Calculated properties

Q: What does revTPSS give for V5Cr in No. 65?
A: The density is 6.66 g/cm³ and the states at Fermi level is 1.48 per eV per atom.

Task: estimate the r²SCAN+rVV10 result for Cd17Br32 in No. 148.
Answer: density 5.53 g/cm³, energy above competing phases 143 meV/atom and cohesive energy 2.31 eV/atom

Task: estimate the r²SCAN+rVV10 result for amorphous Ge15As11Se55S19 (remark: a learned potential made the glass).
Answer: density 3.84 g/cm³

Task: estimate the DFT (r2SCAN) result for PdPt2Ga6 in No. 164.
Answer: density 9.72 g/cm³, energy above competing phases 8 meV/atom, cohesive energy 4.18 eV/atom and states at Fermi level 0.35 per eV per atom

Task: estimate the DFT (r2SCAN) result for Hf3Cu2Ag in P4/nmm.
Answer: density 12.08 g/cm³, energy above competing phases 89 meV/atom, cohesive energy 5.02 eV/atom and states at Fermi level 0.63 per eV per atom

Q: What does r²SCAN+rVV10 give for indium tungsten oxide glass (W/(In+W) = 0.17) (remark: a learned potential made the glass)?
A: The density is 7.021 g/cm³, the Young's modulus is 92.733 GPa, the mean coordination of the cations is 5.645, the mean bond length is 2.113 Å and the formation energy is -1.897 eV/atom.

Q: What does DFT (r2SCAN) give for SrHfO3 in No. 62?
A: The density is 7.64 g/cm³, the energy above competing phases is -49 meV/atom and the cohesive energy is 6.99 eV/atom.
As measured, it has a density of 7.6 g/cm³ (orthorhombic perovskite).

Q: What does r²SCAN+rVV10 give for amorphous Si51Ca22B14Al13 oxide (remark: a learned potential made the glass)?
A: The density is 2.46 g/cm³.

Task: estimate the DFT (r2SCAN) result for Zr0.5N0.35Ta0.1Si0.05 glass (remark: a learned potential made the glass).
Answer: density 7.46 g/cm³

Q: What does r²SCAN+rVV10 give for amorphous Al59Ti29Zr12 oxide (remark: a learned potential made the glass)?
A: The density is 3.77 g/cm³.

Task: estimate the DFT (r2SCAN) result for Sc2Rh4O9 in P-3c1.
Answer: density 6.51 g/cm³, energy above competing phases 54 meV/atom and cohesive energy 5.52 eV/atom

Task: estimate the DFT (r2SCAN) result for GdTaO3 in No. 46.
Answer: density 9.91 g/cm³ and cohesive energy 7.33 eV/atom

Task: estimate the r²SCAN+U result for SrCuO2 in P6/mmm.
Answer: density 4.74 g/cm³
Experiment gives SrCuO2 (Cmcm) a density of 5.32 g/cm³ (single crystal, X-ray density).

Task: estimate the r²SCAN+rVV10 result for In4PH4I5 in No. 3.
Answer: density 4.76 g/cm³ and cohesive energy 2.51 eV/atom

Task: estimate the DFT (r2SCAN) result for Zr6FeSn2 in No. 189.
Answer: density 7.19 g/cm³

Q: What does DFT (PBEsol) give for Sc3SnB in No. 221?
A: The density is 4.50 g/cm³, the energy above competing phases is 26 meV/atom and the states at Fermi level is 0.29 per eV per atom.